Computed values

* InAs$_3$O$_9$ in No. 9: DFT-r2SCAN max. polar LO freq. 1008 1/cm